Calculated properties

At the r2SCAN+rVV10 level, rhombohedral Na8UO6 (R-3, rhombohedral) shows a stiffness coefficient c15 of 0.4 GPa.
At the r²SCAN level, monoclinic Cu2CdSiSeS3 (Cm, monoclinic) shows a strongest IR peak position of 469 cm^-1, an intensity of the strongest infrared line of 571 km/mol, a total integrated IR intensity of 2162 km/mol and a highest polar longitudinal optical phonon frequency of 519 cm^-1.
When unstrained Al2TiO5 (Cmcm) is measured, the refractive index is 2.06 (at 589 nm, greatest principal value). At the r2SCAN+D3(BJ)-ATM level, beta-Al2TiO5 (Cmcm) (+1.2% uniaxial strain along [010]) shows a relative permittivity ε_r (electronic contribution, averaged over directions) of 3.855 and an orientationally averaged refractive index in the long-wavelength limit of 1.964.
According to r2SCAN+rVV10, monoclinic Ag2ReCl7 (C2/c, monoclinic) has a distance between the nearest rhenium and chlorine atoms of 2.27 Å and a distance between the nearest silver and chlorine atoms of 2.44 Å.